Simulation summary

Calculations on Ba2 Bi4 In2 La1 in C2/m with r2SCAN+rVV10 yield an orbital-resolved DOS at E_F for Bi 6p (eV⁻¹ per Bi atom) of 0.23.

Calculations on Hf1 Pt6 V1 in P4/mmm with r2SCAN meta-GGA yield an orbital-resolved DOS at E_F for Hf 5d (eV⁻¹ per Hf atom) of 0.11, an orbital-resolved DOS at E_F for V 3d (eV⁻¹ per V atom) of 0.92 and an orbital-resolved DOS at E_F for Pt 5d (eV⁻¹ per Pt atom) of 0.42.

Calculations on Pd4 Si1 in P4/nbm with r2SCAN meta-GGA yield an orbital-resolved DOS at E_F for Pd 4d (eV⁻¹ per Pd atom) of 0.29 and an orbital-resolved DOS at E_F for Si 3p (eV⁻¹ per Si atom) of 0.33.

Calculations on Ag1 Ca2 Ir3 Sn4 in P-4m2 with r2SCAN meta-GGA yield an orbital-resolved DOS at E_F for Ca 3d (eV⁻¹ per Ca atom) of 0.43, an orbital-resolved DOS at E_F for Ir 5d (eV⁻¹ per Ir atom) of 0.64, an orbital-resolved DOS at E_F for Ag 4d (eV⁻¹ per Ag atom) of 0.078, an orbital-resolved DOS at E_F for Sn 5s (eV⁻¹ per Sn atom) of 0.046 and an orbital-resolved DOS at E_F for Sn 5p (eV⁻¹ per Sn atom) of 0.47.

Calculations on Mn1 Mo6 V5 in Immm with r2SCAN meta-GGA yield an orbital-resolved DOS at E_F for V 3d (eV⁻¹ per V atom) of 0.49, an orbital-resolved DOS at E_F for Mo 4d (eV⁻¹ per Mo atom) of 0.39 and an orbital-resolved DOS at E_F for Mn 3d (eV⁻¹ per Mn atom) of 0.65.

With r2SCAN meta-GGA, we obtain for HoCr2Si2 in I4/mmm an orbital-resolved DOS at E_F for Ho 5d (eV⁻¹ per Ho atom) of 0.41, an orbital-resolved DOS at E_F for Cr 3d (eV⁻¹ per Cr atom) of 0.57 and an orbital-resolved DOS at E_F for Si 3p (eV⁻¹ per Si atom) of 0.19.

With r2SCAN meta-GGA, we obtain for Cu2 Ge1 Pd1 in Fmmm an orbital-resolved DOS at E_F for Cu 3d (eV⁻¹ per Cu atom) of 0.13, an orbital-resolved DOS at E_F for Pd 4d (eV⁻¹ per Pd atom) of 0.26, an orbital-resolved DOS at E_F for Ge 4s (eV⁻¹ per Ge atom) of 0.081 and an orbital-resolved DOS at E_F for Ge 4p (eV⁻¹ per Ge atom) of 0.49.

With r2SCAN meta-GGA, we obtain for BaPd2As2 in P21/m an orbital-resolved DOS at E_F for Ba 5d (eV⁻¹ per Ba atom) of 0.40, an orbital-resolved DOS at E_F for Pd 4d (eV⁻¹ per Pd atom) of 0.42, an orbital-resolved DOS at E_F for As 4s (eV⁻¹ per As atom) of 0.044 and an orbital-resolved DOS at E_F for As 4p (eV⁻¹ per As atom) of 0.61.

With r2SCAN meta-GGA, we obtain for In1 Mg1 Y2 in P4/mmm an orbital-resolved DOS at E_F for Y 4d (eV⁻¹ per Y atom) of 1.25, an orbital-resolved DOS at E_F for In 5s (eV⁻¹ per In atom) of 0.004 and an orbital-resolved DOS at E_F for In 5p (eV⁻¹ per In atom) of 0.22.

Calculations on Ba2 Hf1 Ir1 O6 in Fm-3m with r2SCAN meta-GGA yield an orbital-resolved DOS at E_F for Ba 5d (eV⁻¹ per Ba atom) of 0.053, an orbital-resolved DOS at E_F for Hf 5d (eV⁻¹ per Hf atom) of 0.036, an orbital-resolved DOS at E_F for Ir 5d (eV⁻¹ per Ir atom) of 2.07 and an orbital-resolved DOS at E_F for O 2p (eV⁻¹ per O atom) of 0.23.

Calculations on Cd1 Ge1 Yb1 in P-62m with r2SCAN meta-GGA yield an orbital-resolved DOS at E_F for Yb 5d (eV⁻¹ per Yb atom) of 0.093, an orbital-resolved DOS at E_F for Yb 4f (eV⁻¹ per Yb atom) of 0.24, an orbital-resolved DOS at E_F for Cd 4d (eV⁻¹ per Cd atom) of 0.003, an orbital-resolved DOS at E_F for Ge 4s (eV⁻¹ per Ge atom) of 0.008 and an orbital-resolved DOS at E_F for Ge 4p (eV⁻¹ per Ge atom) of 0.058.

With r2SCAN meta-GGA, we obtain for MgAuZnGa in R3m an orbital-resolved DOS at E_F for Au 5d (eV⁻¹ per Au atom) of 0.062, an orbital-resolved DOS at E_F for Zn 3d (eV⁻¹ per Zn atom) of 0.007, an orbital-resolved DOS at E_F for Ga 4s (eV⁻¹ per Ga atom) of 0.052 and an orbital-resolved DOS at E_F for Ga 4p (eV⁻¹ per Ga atom) of 0.40.

With r2SCAN meta-GGA, we obtain for dicobalt arsenide in Amm2 an orbital-resolved DOS at E_F for Co 3d (eV⁻¹ per Co atom) of 0.79, an orbital-resolved DOS at E_F for As 4s (eV⁻¹ per As atom) of 0.027 and an orbital-resolved DOS at E_F for As 4p (eV⁻¹ per As atom) of 0.14.

With r2SCAN meta-GGA, we obtain for Zn11In3 in Immm an orbital-resolved DOS at E_F for Zn 3d (eV⁻¹ per Zn atom) of 0.008, an orbital-resolved DOS at E_F for In 5s (eV⁻¹ per In atom) of 0.096 and an orbital-resolved DOS at E_F for In 5p (eV⁻¹ per In atom) of 0.44.

With r2SCAN meta-GGA, we obtain for Na6IF12 in R-3 an orbital-resolved DOS at E_F for I 5p (eV⁻¹ per I atom) of 0.00 and an orbital-resolved DOS at E_F for F 2p (eV⁻¹ per F atom) of 0.42.

Calculations on Ni3 Sc3 Si1 in C2/m with r2SCAN meta-GGA yield an orbital-resolved DOS at E_F for Sc 3d (eV⁻¹ per Sc atom) of 0.76, an orbital-resolved DOS at E_F for Ni 3d (eV⁻¹ per Ni atom) of 0.42 and an orbital-resolved DOS at E_F for Si 3p (eV⁻¹ per Si atom) of 0.50.